DFT results

## NdOs2 [P63/mmc], 189Os Mössbauer spectrum
r2SCAN meta-GGA results
⟨δ⟩ relative to a ¹⁸⁹Ir Mössbauer source: -1.35 mm/s